Compound & Symmetry & Method & Bulk modulus [GPa] \\
\hline
GaMg2Ba & Cmcm, No. 63 & DFT-r2SCAN & 29 \\
Zr2HfYP4 & P2/m, No. 10 & DFT-r2SCAN & 129 \\